{"formula": "BaCe(PO4)2", "sg": "C2/c", "xc": "r²SCAN", "Vzz at the P nucleus [×10²¹ V/m²]": -0.67, "asymmetry parameter η of the P EFG tensor": 0.81}
{"formula": "V4GaAlN2", "sg": "P-6m2", "xc": "r²SCAN", "Vzz at the Ga nucleus [×10²¹ V/m²]": -13.4, "asymmetry parameter η of the Ga EFG tensor": 0.07, "Ga quadrupolar coupling constant CQ (absolute value) [MHz]": 55.6, "highest Ga NQR frequency [MHz]": 27.8, "Vzz at the Al nucleus [×10²¹ V/m²]": -3.67, "asymmetry parameter η of the Al EFG tensor": 0.08}
{"formula": "SrAg2", "sg": "P6/mmm", "xc": "r²SCAN", "Vzz at the Sr nucleus [×10²¹ V/m²]": -0.72, "asymmetry parameter η of the Sr EFG tensor": 0.00, "Sr quadrupolar coupling constant CQ (absolute value) [MHz]": 5.31, "highest Sr NQR frequency [MHz]": 0.885, "Vzz at the Ag nucleus [×10²¹ V/m²]": 8.26, "asymmetry parameter η of the Ag EFG tensor": 0.00}
{"formula": "Zr2CrPd", "sg": "P4/mmm", "xc": "r²SCAN", "Vzz at the Zr nucleus [×10²¹ V/m²]": -1.28, "asymmetry parameter η of the Zr EFG tensor": 0.00, "Zr quadrupolar coupling constant CQ (absolute value) [MHz]": 5.45, "highest Zr NQR frequency [MHz]": 1.64, "Vzz at the Cr nucleus [×10²¹ V/m²]": 2.06, "asymmetry parameter η of the Cr EFG tensor": 0.00}
{"formula": "Tl2HfI4Cl2", "sg": "C2/m", "xc": "r2SCAN+rVV10", "Vzz at the I nucleus [×10²¹ V/m²]": 14.8, "asymmetry parameter η of the I EFG tensor": 0.77, "I quadrupolar coupling constant CQ (absolute value) [MHz]": 246, "highest I NQR frequency [MHz]": 67.4, "Vzz at the Cl nucleus [×10²¹ V/m²]": 3.77, "asymmetry parameter η of the Cl EFG tensor": 0.29}
{"formula": "LaPuCd2Sb2O2", "sg": "P4mm", "xc": "r²SCAN", "Vzz at the O nucleus [×10²¹ V/m²]": -0.39, "asymmetry parameter η of the O EFG tensor": 0.50, "O quadrupolar coupling constant CQ (absolute value) [MHz]": 0.239, "highest O NQR frequency [MHz]": 0.069}
{"formula": "CaPt2ZnSi2", "sg": "P-3m1", "xc": "r²SCAN", "Vzz at the Ca nucleus [×10²¹ V/m²]": -0.62, "asymmetry parameter η of the Ca EFG tensor": 0.00, "Ca quadrupolar coupling constant CQ (absolute value) [MHz]": 0.608, "highest Ca NQR frequency [MHz]": 0.130, "Vzz at the Zn nucleus [×10²¹ V/m²]": 2.77, "asymmetry parameter η of the Zn EFG tensor": 0.00}
{"formula": "Cs2SeI", "sg": "I4/mmm", "xc": "r2SCAN+rVV10", "Vzz at the Cs nucleus [×10²¹ V/m²]": -4.26, "asymmetry parameter η of the Cs EFG tensor": 0.12, "Cs quadrupolar coupling constant CQ (absolute value) [MHz]": 0.353, "highest Cs NQR frequency [MHz]": 0.076, "Vzz at the Se nucleus [×10²¹ V/m²]": 63.3, "asymmetry parameter η of the Se EFG tensor": 0.00}
{"formula": "FeVO4", "sg": "I-4", "xc": "r2SCAN+U", "Vzz at the O nucleus [×10²¹ V/m²]": 4.35, "asymmetry parameter η of the O EFG tensor": 0.15, "O quadrupolar coupling constant CQ (absolute value) [MHz]": 2.69, "highest O NQR frequency [MHz]": 0.804}
{"formula": "AuCrO4", "sg": "P2_1/m", "xc": "r2SCAN+U", "Vzz at the Cr nucleus [×10²¹ V/m²]": 2.34, "asymmetry parameter η of the Cr EFG tensor": 0.87, "Cr quadrupolar coupling constant CQ (absolute value) [MHz]": 8.50, "highest Cr NQR frequency [MHz]": 4.76}
{"formula": "Y2ZnB2", "sg": "Cmmm", "xc": "r²SCAN", "Vzz at the B nucleus [×10²¹ V/m²]": -1.09, "asymmetry parameter η of the B EFG tensor": 0.39, "B quadrupolar coupling constant CQ (absolute value) [MHz]": 1.07, "highest B NQR frequency [MHz]": 0.546}
{"formula": "Hf2VRu5B2", "sg": "P4/mbm", "xc": "r²SCAN", "Vzz at the Hf nucleus [×10²¹ V/m²]": -8.87, "asymmetry parameter η of the Hf EFG tensor": 0.79, "Hf quadrupolar coupling constant CQ (absolute value) [MHz]": 723, "highest Hf NQR frequency [MHz]": 145, "Vzz at the V nucleus [×10²¹ V/m²]": -0.62, "asymmetry parameter η of the V EFG tensor": 0.00}
{"formula": "Th6PdSb2", "sg": "P-62m", "xc": "r2SCAN+rVV10", "Vzz at the Pd nucleus [×10²¹ V/m²]": 10.6, "asymmetry parameter η of the Pd EFG tensor": 0.00, "Pd quadrupolar coupling constant CQ (absolute value) [MHz]": 169, "highest Pd NQR frequency [MHz]": 50.6, "Vzz at the Sb nucleus [×10²¹ V/m²]": -1.82, "asymmetry parameter η of the Sb EFG tensor": 0.00}
{"formula": "Sc3Ru2Rh", "sg": "P4/mmm", "xc": "r²SCAN", "Vzz at the Ru nucleus [×10²¹ V/m²]": 1.16, "asymmetry parameter η of the Ru EFG tensor": 0.00, "Ru quadrupolar coupling constant CQ (absolute value) [MHz]": 12.9, "highest Ru NQR frequency [MHz]": 3.86, "Vzz at the Rh nucleus [×10²¹ V/m²]": -2.08, "asymmetry parameter η of the Rh EFG tensor": 0.00}
{"formula": "AgZn2MnS4", "sg": "I-42m", "xc": "r²SCAN", "Vzz at the Mn nucleus [×10²¹ V/m²]": -2.74, "asymmetry parameter η of the Mn EFG tensor": 0.00, "Mn quadrupolar coupling constant CQ (absolute value) [MHz]": 21.8, "highest Mn NQR frequency [MHz]": 6.55, "Vzz at the S nucleus [×10²¹ V/m²]": -1.14, "asymmetry parameter η of the S EFG tensor": 0.20}
{"formula": "Ba4AlNbO8", "sg": "P21/c", "xc": "r²SCAN", "Vzz at the Al nucleus [×10²¹ V/m²]": 1.61, "asymmetry parameter η of the Al EFG tensor": 0.86, "Al quadrupolar coupling constant CQ (absolute value) [MHz]": 5.70, "highest Al NQR frequency [MHz]": 1.54, "Vzz at the Nb nucleus [×10²¹ V/m²]": 3.36, "asymmetry parameter η of the Nb EFG tensor": 0.64}